| Compound | Symmetry | Functional | Remark | Result | measured |
|---|---|---|---|---|---|
| tetragonal YOF | P4/nmm | DFT-r2SCAN | - | ε$_{inf}$ 3.21; vibrational part of the static dielectric constant 10.4; refractive index 1.79; optical anisotropy Δn 0.122; below-gap reflectance 0.080; electronic part of the polarisability (α$_{el}$) 4.05 Å³ per formula unit | refractive index 1.682 (tetragonal, at 589 nm, least principal value) |
| Zr$_3$Sc$_4$O$_{12}$ | P1 | DFT-HSE06 | - | ε$_{inf}$ 4.27; refractive index 2.07; optical anisotropy Δn 0.031; below-gap reflectance 0.121; electronic part of the polarisability (α$_{el}$) 27.8 Å³ per formula unit | - |
| CsV$_3$[BP$_2$O$_8$(OH)$_2$]$_2$·2H$_2$O | C2/m | DFT-HSE06 | - | ε$_{inf}$ 2.78; refractive index 1.67; optical anisotropy Δn 0.023; below-gap reflectance 0.063; electronic part of the polarisability (α$_{el}$) 37.2 Å³ per formula unit | - |
| K$_2$Hg$_2$SO$_3$Cl$_4$ | P2$_1$/m | DFT-r2SCAN | has imaginary modes | ε$_{inf}$ 3.20; refractive index 1.79; optical anisotropy Δn 0.143; below-gap reflectance 0.080; electronic part of the polarisability (α$_{el}$) 27.9 Å³ per formula unit; maximum polar LO phonon wavenumber 1195 cm-1 | - |
| Ta$_2$TiO$_6$ | P4$_2$/mnm | r2SCAN+U and HSE06 | - | ε$_{inf}$ 7.93; vibrational part of the static dielectric constant 25.7; refractive index 2.82; optical anisotropy Δn 0.748; below-gap reflectance 0.227; electronic part of the polarisability (α$_{el}$) 17.7 Å³ per formula unit | - |
| hexagonal HoO$_3$H$_3$ | - | DFT-HSE06 | - | ε$_{inf}$ 3.03; refractive index 1.74; optical anisotropy Δn 0.048; below-gap reflectance 0.073; electronic part of the polarisability (α$_{el}$) 5.67 Å³ per formula unit | - |
| Al$_2$MgTe$_4$ | I$\bar{4}$2m | DFT-HSE06 | - | ε$_{inf}$ 6.33; refractive index 2.52; optical anisotropy Δn 0.071; below-gap reflectance 0.186; electronic part of the polarisability (α$_{el}$) 34.2 Å³ per formula unit | - |
| MnMg$_4$Te$_4$Se | I$\bar{4}$ | DFT-HSE06 | - | ε$_{inf}$ 5.05; refractive index 2.25; optical anisotropy Δn 0.001; below-gap reflectance 0.148; electronic part of the polarisability (α$_{el}$) 43.0 Å³ per formula unit | - |
| BeZnS$_2$ | Pmc2$_1$ | DFT-r2SCAN | - | ε$_{inf}$ 5.20; vibrational part of the static dielectric constant 2.73; refractive index 2.28; optical anisotropy Δn 0.039; below-gap reflectance 0.152; electronic part of the polarisability (α$_{el}$) 9.41 Å³ per formula unit | - |
| MgCr2SnSe6 | R3 | r2SCAN and HSE06 | - | ε$_{inf}$ 11.6; vibrational part of the static dielectric constant 5.43; refractive index 3.41; optical anisotropy Δn 0.067; below-gap reflectance 0.299; electronic part of the polarisability (α$_{el}$) 41.3 Å³ per formula unit | - |
| BaHBr | P4/nmm | r2SCAN and r2SCAN+rVV10 | - | ε$_{inf}$ 3.72; vibrational part of the static dielectric constant 4.75; refractive index 1.93; optical anisotropy Δn 0.009; below-gap reflectance 0.101; electronic part of the polarisability (α$_{el}$) 8.49 Å³ per formula unit | - |
| triclinic WO$_3$ | P$\bar{1}$ | r2SCANh | - | ε$_{inf}$ 4.91; frequency of the lowest Γ-point optical mode 45 cm-1; top of the phonon spectrum at Γ with the LO–TO correction applied 1098 cm-1 | WO3 (P21/c): electronic permittivity 5 (300 K) |
| C6H6CaCl2N2O | Pc | DFT-HSE06 | - | ε$_{inf}$ 2.59; refractive index 1.61; optical anisotropy Δn 0.200; below-gap reflectance 0.054; electronic part of the polarisability (α$_{el}$) 19.3 Å³ per formula unit | - |
| Al$_{10}$PtBa$_3$O$_{20}$ | C2/m | DFT-HSE06 | - | ε$_{inf}$ 3.10; refractive index 1.76; optical anisotropy Δn 0.046; below-gap reflectance 0.076; electronic part of the polarisability (α$_{el}$) 41.7 Å³ per formula unit | - |
| SrAl4O7 | C2/c | DFT-r2SCAN | - | ε$_{inf}$ 2.66; vibrational part of the static dielectric constant 4.53; refractive index 1.63; optical anisotropy Δn 0.034; below-gap reflectance 0.057; electronic part of the polarisability (α$_{el}$) 13.4 Å³ per formula unit | refractive index 1.64 (at 589 nm, greatest principal value) |
| PtZrGe | F$\bar{4}$3m | DFT-r2SCAN | - | ε$_{inf}$ 15.8; vibrational part of the static dielectric constant 3.62; refractive index 3.98; optical anisotropy Δn 0.000; below-gap reflectance 0.358; electronic part of the polarisability (α$_{el}$) 11.7 Å³ per formula unit | - |